Crystal; Space group; Theory; Remark; Result
Rh2O3(II)-type Ga2O3; -; PET-OMat-S+D3(BJ) (machine-learned potential); -; cell volume V (20 atoms) 193.3 Å³
CmNi2; Fd-3m, cubic; DFT-r2SCAN; -; cell volume V (24 atoms) 363.7 Å³
AlCrAc2O6; P4/mmm, tetragonal; DFT-PBEsol; not the ground state; "cell volume V 116.4 Å³; number of formula units Z 1"
ordered Al0.6Ga0.4As; Imm2, orthorhombic; GFN1-xTB (tight binding); -; "cell volume V 451.7 Å³; number of atoms in the cell 20"